First-principles data

[PET-OMat-S (machine-learned potential)] AlMg3Si8 (No. 166): unit-cell volume (hexagonal axes) = 688.8 Å³, number of atoms in the cell = 36, volume per atom = 19.13 Å³
[r2SCAN] Hf2ThN4 (No. 62): unit cell volume (28 atoms) = 370.2 Å³
[r2SCAN] cubic CuSe2: cell volume (Z = 4) = 230.5 Å³
[r2SCAN] zinc-blende AlAs (F-43m): cell volume (Z = 4) = 183.6 Å³
[r2SCAN] Mg4Al3 (P63/m): cell volume = 271.9 Å³, number of atoms in the cell = 14, volume per atom = 19.42 Å³
[r2SCAN] Ba4SrN2S2 (C2/m): unit cell volume = 522.9 Å³, number of formula units Z = 2
[r2SCAN] hexagonal Pr2O3: unit cell volume = 79.95 Å³, number of atoms in the cell = 5, volume per atom = 15.99 Å³
[HSE06] GeNb2O6 (No. 60): unit cell volume = 451.8 Å³, number of formula units Z = 4
[SevenNet-0 (machine-learned potential)] Ir3Ti3GeSi2 (No. 174): unit cell volume = 135.2 Å³, number of formula units Z = 1
[r²SCAN+rVV10] Bi16Al31AuSb16 (No. 5): cell volume = 3903 Å³, number of formula units Z = 2
[HSE06] MoLuO4Br (No. 2): conventional cell volume = 243.1 Å³, number of formula units Z = 2
[r²SCAN+rVV10] CsBaBi (P4/nmm): conventional cell volume = 322.6 Å³, number of formula units Z = 2, volume per atom = 53.77 Å³
[r2SCAN] Bi2LaKO5 (No. 62): unit cell volume = 682.9 Å³, number of formula units Z = 4, volume per atom = 18.97 Å³
[SevenNet-0 (machine-learned potential)] GaSc3 (No. 221): volume of the unit cell = 85.19 Å³, number of atoms in the cell = 4, volume per atom = 21.30 Å³
[r2SCAN] AlMoGe (No. 43): cell volume = 358.3 Å³, number of formula units Z = 8
[r²SCAN+rVV10] AlHg2AgTe4 (No. 121): unit cell volume = 519.2 Å³, number of atoms in the cell = 16
[r²SCAN+rVV10] Ga4P4Se3S13 (No. 1): cell volume = 574.3 Å³, number of formula units Z = 1, volume per atom = 23.93 Å³
[PBE+D3(BJ)] AlIn2Pd3I2 (No. 119): cell volume V = 361.4 Å³, number of atoms in the cell = 16
[HSE06] CuRh2Y2 (No. 71): cell volume V (10 atoms) = 193.1 Å³
[MACE-MPA-0 (machine-learned potential)] Au2VTa5 (No. 115): unit cell volume (8 atoms) = 135.5 Å³
[LDA] AlIn2N2As (No. 156): unit cell volume (Z = 2) = 195.8 Å³
[PET-OMAD-S (machine-learned potential)] CdHgSSe (R3m): unit cell volume (hexagonal axes) = 320.3 Å³, number of atoms in the cell = 12
[MACE-MPA-0 (machine-learned potential)] In6Pt2PrLaMg2 (No. 25): volume of the unit cell (12 atoms) = 283.1 Å³
[PBEsol+D3(BJ)] ordered CaS0.5Se0.5 (No. 166): unit-cell volume (hexagonal axes, 12 atoms) = 275.1 Å³, volume per atom = 22.92 Å³
[r²SCAN+rVV10] CsCdInCl6 (P312): conventional cell volume (9 atoms) = 297.4 Å³, volume per atom = 33.04 Å³
[optPBE-vdW] Tl4Ga3InSe8 (No. 156): volume of the unit cell = 482.4 Å³, number of formula units Z = 1, volume per atom = 30.15 Å³
[PET-MAD (a learned potential that was trained on r²SCAN), at its own relaxed structure and not DFT's] zinc-blende AlP (F-43m): unit-cell volume (Z = 4) = 164.2 Å³, volume per atom = 20.52 Å³
[rev-vdW-DF2] Pt2ZrSe6 (No. 164): unit cell volume = 205.6 Å³, number of atoms in the cell = 9
[r2SCAN] DyCuW2O8 (P2/c): unit cell volume = 291.1 Å³, number of atoms in the cell = 24, volume per atom = 12.13 Å³
[r2SCAN] defect chalcopyrite Al2ZnTe4: cell volume V = 434.8 Å³, number of formula units Z = 2
[MACE-MPA-0 (machine-learned potential)] Hf2N2O (No. 36) (remark: doubtful: it relaxed to a cell whose proportions differ from the given one's by over 8%): unit-cell volume (Z = 4) = 350.7 Å³
[PBE] SnNd2S5 (No. 55): volume of the unit cell (16 atoms) = 357.8 Å³